Ta$_{2}$Ni$_{3}$ (space group P4/mmm) by r2SCAN → ΔE$_{f}$ -0.29 eV per atom
perovskite KMgH$_{3}$ by rev-vdW-DF2 → ΔE$_{f}$ -0.34 eV per atom
TiTaNbMo (space group F-43m) by r2SCAN+rVV10 → ΔE$_{f}$ -0.01 eV per atom
NbTaCSi (space group Pmm2) by MACE-MPA-0 (machine-learned potential) → ΔE$_{f}$ -0.20 eV per atom
FeCoSi (space group P-3m1) by r2SCAN → ΔE$_{f}$ -0.35 eV per atom
Na$_{5}$SnTe (space group P4/mmm) by r2SCAN → ΔE$_{f}$ -0.57 eV per atom
Bi$_{3}$Te$_{2}$Cl$_{10}$ (space group P-1) by r2SCAN+rVV10 → ΔE$_{f}$ -1.04 eV per atom
LaFe12B6 (space group R-3m) by r2SCAN → ΔE$_{f}$ -0.16 eV per atom
BaSr3Cl8 (space group Pm-3m) by PBEsol → ΔE$_{f}$ -2.57 eV per atom
HAsO$_{2}$ (space group Pna2$_{1}$) by r2SCAN+D4 → ΔE$_{f}$ -1.19 eV per atom
LiBeP (space group P4/nmm) by r2SCAN+rVV10 → ΔE$_{f}$ -0.66 eV per atom
ScTaGeH (space group I4/mmm) by PBEsol → ΔE$_{f}$ -0.61 eV per atom
Bi$_{2}$SeCl (space group R-3m) by r2SCAN+rVV10 → ΔE$_{f}$ -0.58 eV per atom
BaCaTi$_{2}$N$_{4}$ (space group P4/nmm) by r2SCAN → ΔE$_{f}$ -1.56 eV per atom
Ca$_{2}$Ir$_{2}$Ge (space group Immm) by r2SCAN → ΔE$_{f}$ -0.64 eV per atom
K2PdH8F12 (space group P-1) by r2SCAN+rVV10 → ΔE$_{f}$ -1.91 eV per atom
CaCeF$_{6}$ (space group Amm2), no spin by r2SCAN → ΔE$_{f}$ -4.03 eV per atom
PdAg$_{2}$S (space group Cmcm) by r2SCAN → ΔE$_{f}$ -0.20 eV per atom
PbBiO$_{2}$Br (space group I4mm) by r2SCAN+rVV10 → ΔE$_{f}$ -1.37 eV per atom
zircon-type CaCrO$_{4}$ by HSE06 → ΔE$_{f}$ -2.19 eV per atom [observed: formation enthalpy = -1379 kJ/mol (tetragonal)]
HfNbC$_{2}$ (space group I4$_{1}$/amd) by AM05 → ΔE$_{f}$ -0.85 eV per atom
Y$_{3}$SbTeSe$_{2}$ (space group P4/mmm) by r2SCAN+rVV10 → ΔE$_{f}$ -1.69 eV per atom
ErSc$_{3}$O$_{6}$ (space group Pc), no spin by r2SCAN → ΔE$_{f}$ -3.85 eV per atom
Hg$_{3}$Au$_{2}$S$_{4}$ (space group P-1) by r2SCAN+rVV10 → ΔE$_{f}$ -0.09 eV per atom